Computed values

formula	symmetry	theory	result
CaHfO3	Imma	DFT-r2SCAN	volume 12.9 Å³/atom
TiAl2 intermetallic	Cmmm	DFT-r2SCAN	energy of formation -0.48 eV/atom
Hf6NbBi2 intermetallic	P-62m	DFT-r2SCAN	states at Fermi level with spin-orbit coupling 0.80 per eV per atom
CaLa2InN	P4/mmm	PET-OMat-S (machine-learned potential)	lowest optical phonon at the zone centre (negative if imaginary) 53.49 cm⁻¹
cesium barium molybdenum fluoride CsBa2MoF8	P2/m	r²SCAN+U shifted to the HSE06 gap	refractive index at long wavelengths 1.57; electronic permittivity 2.47; refractive index at 589 nm 1.58; birefringence at long wavelengths 0.033; birefringence at 589 nm 0.035; Abbe number 62
AgSO4	I-4	DFT-r2SCAN	energy of formation -0.99 eV/atom
CaAgZnAl intermetallic	F-43m	DFT-r2SCAN	plasma frequency 5.84 eV; rms Fermi velocity 8.88 ×10⁵ m/s; resistivity times mean free path 13.5 ×10⁻¹⁶ Ω m²
Sc2SbN	P4/nmm	DFT-r2SCAN	permittivity at 633 nm (ε1) 9.4; permittivity at 633 nm (ε2) 11